Computed values

According to r²SCAN, Ce2VWN6 in P21/c has a resistivity times mean free path along worst axis of 22.2 ×10⁻¹⁶ Ω m².